Computed values

r2SCAN+DMFT at 600 K with no U on the anions, paramagnetic, at long wavelengths gives CrTiVO6 (P42nm) (double counting: following, bands: r2scan, kelvin: 600, wavelength: 633) a long-wavelength refractive index from DMFT of 2.84.